Computed values

Ba$_2$Lu$_2$O$_5$ (space group Pbam)
functional: DFT-HSE06
unit-cell volume: 310.3 Å³
number of formula units Z: 2

alpha-MnMoO$_4$ (space group C2/m)
functional: r²SCAN+U
unit-cell volume: 690.2 Å³
number of atoms in the cell: 48
volume per atom: 14.38 Å³

ScHfC2 (space group R-3m)
functional: DFT-PBEsol
unit-cell volume (hexagonal axes, Z = 3): 147.6 Å³
volume per atom: 12.30 Å³

MoF$_5$ (space group C2/c)
functional: r²SCAN+U+rVV10
unit-cell volume: 314.6 Å³
number of formula units Z: 4

CaFe$_2$B$_2$ (space group I4/mmm)
functional: DFT-r2SCAN
unit-cell volume: 130.0 Å³
number of atoms in the cell: 10

InOCl (space group R$\bar{3}$m)
functional: HSEsol
unit-cell volume (hexagonal axes, 18 atoms): 322.0 Å³

CdHgTe$_2$ (space group P3m1)
functional: Stillinger-Weber (force field)
unit-cell volume: 135.4 Å³
number of formula units Z: 1

TlHfPS5 (space group P-1)
functional: r²SCAN+rVV10
unit-cell volume: 398.7 Å³
number of formula units Z: 2

ordered In$_{0.75}$Al$_{0.25}$P$_{0.75}$Sb$_{0.25}$ (space group Amm2)
functional: DFT (LDA)
unit-cell volume (16 atoms): 330.8 Å³

Y$_2$SiGeO$_7$ (space group Cm)
functional: DFT-PBEsol
unit-cell volume (Z = 2): 296.3 Å³
volume per atom: 13.47 Å³

InGaSb$_2$ (space group P3m1)
functional: BLYP+D3
unit-cell volume: 135.8 Å³
number of formula units Z: 1

K$_4$Na$_2$Li$_2$TeSe$_3$ (space group Fmm2)
functional: optB88-vdW
unit-cell volume: 1348 Å³
number of formula units Z: 4

Li4Co7O16 (space group P21)
functional: DFT-r2SCAN
unit-cell volume (Z = 2): 513.4 Å³

MgGeAs2 (space group I-42d)
functional: r²SCAN-L
unit-cell volume (16 atoms): 394.7 Å³

AlB$_4$P$_5$ (space group R3m)
functional: HISS
unit-cell volume (hexagonal axes, 30 atoms): 390.8 Å³
volume per atom: 13.03 Å³

Be$_4$Se$_3$O (space group P$\bar{4}$3m)
functional: DFT (LDA)
unit-cell volume (Z = 1): 108.7 Å³